At the r2SCAN level, orthorhombic Ti$_4$CoGa$_3$ [No. 25] shows a maximum sphere-projected spin moment of 1.05 μ_B.
According to HSE06 + SOC, monoclinic In$_2$Te$_3$ [No. 9] has an intrinsic S(600 K) along the σ$_{max}$ axis of -233 uV/K, an intrinsic S(900 K) along the σ$_{max}$ axis of -97 uV/K, a 600 K undoped thermopower along the axis of second-highest σ of -633 uV/K, a 900 K undoped thermopower along the axis of second-highest σ of -418 uV/K, an intrinsic S at T = 600 K along the principal axis with the smallest σ of -760 uV/K and an intrinsic S at T = 900 K along the principal axis with the smallest σ of -560 uV/K.
According to r2SCAN + SOC, electrons in the conduction band of orthorhombic BiCuO$_3$ [No. 62] (remark: The undoped crystal's own electrons and holes change the coefficient by 10 μV/K or more up to 10¹⁸ per cm³ at 600 K and up to 10¹⁹ at 900 K, and the second set's often at heavier doping and lower temperature too. Those values hang on the gap, and on giving electrons and holes the same relaxation time. r2SCAN usually makes a gap too narrow) has a Seebeck coefficient at 900 K and a carrier concentration of 1e+18 cm⁻³ of -97 uV/K, a Seebeck coefficient at 900 K and a carrier concentration of 1e+19 cm⁻³ of -298 uV/K, a Seebeck coefficient at 900 K and a carrier concentration of 1e+20 cm⁻³ of -397 uV/K and a Seebeck coefficient at 900 K and a carrier concentration of 1e+21 cm⁻³ of -208 uV/K.
According to r2SCAN, orthorhombic LaRe$_4$GeSi [No. 38] has a partial DOS of La 5d states at E$_F$ per eV and La atom of 0.24, a partial DOS of La 4f states at E$_F$ per eV and La atom of 0.067, a partial DOS of Re 5d states at E$_F$ per eV and Re atom of 0.61, a partial DOS of Ge 4s states at E$_F$ per eV and Ge atom of 0.014, a partial DOS of Ge 4p states at E$_F$ per eV and Ge atom of 0.16 and a partial DOS of Si 3p states at E$_F$ per eV and Si atom of 0.13.
At the r2SCAN+U shifted to the HSE06 gap level, triclinic BaNiB$_2$O$_5$ [No. 1] shows an absorption threshold for vertical transitions at α = 1 μm⁻¹ of 4.36 eV, a calculated E$_{onset}$ − E$_g$ of 0.03 eV, an absorption threshold for vertical transitions at α = 10 μm⁻¹ of 5.60 eV, a direct-transition absorption coefficient α(589 nm) of 0.00 per μm and a η$_{max}$ of an ideal 0.5 μm thick solar cell (direct transitions only) of 0.0 %.
According to r2SCAN+U, trigonal FePtSbO$_6$ [No. 163] has a m$_h$* (ab plane) of 2.0 m0 and a hole eff. mass (c direction) of 2.7 m0.
According to r2SCAN+rVV10, the Im$\bar{3}$m Ta(110)/R$\bar{3}$m CuInO$_2$(01$\bar{1}$2) interface (remark: this method failed a lab check: work of separation) has an ideal work of separation (W$_{sep}$) of 2.94 J m-2.
According to PBEsol, TlBiTe2 [R3m] has a calculated lowest direct bandgap of 0.355 eV.
At the r2SCAN level, monoclinic Cu$_2$(AsO$_4$)Cl [No. 11] shows a one-dimensional rms displacement of Cu atoms at 298 K of 0.100 angstrom, a one-dimensional rms displacement of As atoms at 298 K of 0.078 angstrom, a one-dimensional rms displacement of O atoms at 298 K of 0.107 angstrom and a one-dimensional rms displacement of Cl atoms at 298 K of 0.107 angstrom.
According to r2SCAN+rVV10, a (0001)-oriented rhombohedral Ta$_2$Mo$_2$O$_{11}$ surface [No. 166] (top layer O, then Mo, from the bulk band edges) has a surface ionization potential of 9.01 eV.
At the r2SCAN level, tetragonal SrCu$_2$Al$_2$ [No. 129] shows an imaginary dielectric function ε$_2$ (interband only) at 0.5 eV of 74, an imaginary dielectric function ε$_2$ (interband only) at 0.75 eV of 45, an imaginary dielectric function ε$_2$ (interband only) at 1 eV of 26, an imaginary dielectric function ε$_2$ (interband only) at 1.25 eV of 25, an imaginary dielectric function ε$_2$ (interband only) at 1.5 eV of 19 and an imaginary dielectric function ε$_2$ (interband only) at 2 eV of 11.
At the r2SCAN+rVV10 level, the Pm$\bar{3}$m SrTiO$_3$(110) (distorted by relaxation)/P4$_2$/mnm IrO$_2$(100) interface (remark: it rests on a soft mode; an idealized interface; this method failed its lab check) shows an inverse areal capacitance of the interface with ions free to relax of 2.1 m²/F and an interface contribution to EOT (relaxed ions) of 0.7 angstrom.
At the r2SCAN+rVV10 level, orthorhombic LiTl$_2$PS$_4$ [No. 70] shows a principal component of the electric field gradient at the phosphorus site of -0.30 ×10²¹ V/m², an EFG asymmetry (P) of 0.02, a principal component of the electric field gradient at the sulfur site of 17.3 ×10²¹ V/m², an EFG asymmetry (S) of 0.08, a S NQCC (absolute value) of 29.0 MHz and a highest-frequency S NQR line of 14.5 MHz.
At the r2SCAN level, tetragonal Ni$_4$PdPt$_3$ [No. 99] shows a saturation magnetization of 0.53 T and an electron spin polarisation at ε$_F$ of -61 %.
At the r2SCAN+rVV10 level, hexagonal ordered Sr$_{0.5}$Ca$_{0.5}$As [No. 189] shows a phonon free energy at 50 K of 26 meV atom⁻¹, a phonon free energy at 100 K of 22 meV atom⁻¹, a phonon free energy at 200 K of 0.0 meV atom⁻¹, a phonon free energy at 298 K of -33 meV atom⁻¹, a phonon free energy at 600 K of -177 meV atom⁻¹ and a phonon free energy at 1000 K of -428 meV atom⁻¹.
According to r2SCAN+rVV10, tetragonal Y$_4$SbTe$_3$ [No. 139] has a mean net atomic charge of Y from Bader analysis of 1.66 e, a mean net atomic charge of Sb from Bader analysis of -1.92 e and a mean net atomic charge of Te from Bader analysis of -1.57 e.
At the PBE0 level, the Al$_{Hf}$-Sn$_{Hf}$ associate in baddeleyite-type HfO$_2$ (remark: the host may rearrange around Al_Hf–Sn_Hf(+1); the host may rearrange around Al_Hf(+1)) shows an E$_b$ (isolated defects minus complex) for (Al$_{Hf}$–Sn$_{Hf}$) (q = +1) formed from Al$_{Hf}$ (q = +1) + Sn$_{Hf}$ (q = 0) of 0.15 eV.
According to PBEsol, rhombohedral Co$_2$GaBiO$_6$ [No. 146] (remark: not the ground state) has a transverse wave speed c$_T$ in a polycrystalline solid of 2.650 km/s and a Debye temperature from elastic wave velocities of 405.4 K.
As measured, EuO (Fm-3m) has a C44 of 54.2 GPa (78 K). According to r2SCAN+D4, rocksalt EuO has a c$_{33}$ of 224 GPa, a c$_{44}$ of 55.7 GPa and a c$_{66}$ of 55.7 GPa.
At the r2SCAN level, Cs3H2F [Immm] (+0.75% biaxial strain in the (001) plane) shows a maximum first-shell Cs–neighbour separation r$_{max}$ of 3.198 angstrom and an out-of-plane strain ε$_⊥$ for the (001) orientation of -0.517 %.
At the r2SCAN+rVV10 level, Rb4TeSe [P4/mmm] shows an effective mass of conduction electrons within the a–b plane of 0.34 m0 and an effective electron mass in the c direction of 0.32 m0.
According to r2SCAN+rVV10, PtSn2Bi2Se2 [C2/m] has a volume-normalised absorption cross-section of a small spherical particle in water over 400–700 nm of 10 μm²/μm³ and a volume-normalised absorption cross-section of a small spherical particle in water over 700–1350 nm of 4.8 μm²/μm³.
At the HSE06 level, WTeO6 [R-3] shows a calculated minimum direct energy gap of 3.84 eV, a calculated band-gap energy (incl. SOC) of 3.38 eV and a calculated smallest same-k valence-to-conduction gap with SOC of 3.84 eV.
At the r2SCAN+rVV10 level, monoclinic AlBN$_2$ [No. 6] (+2.4% (100) biaxial strain) shows an a of 3.127 angstrom, a b of 2.849 angstrom, a c of 4.531 angstrom, a ρ$_{calc}$ of 2.806 g/cm³, a ⟨d$_{NN}$⟩ of 1.537 angstrom and a shortest bond length from B to its first coordination sphere of 1.366 angstrom.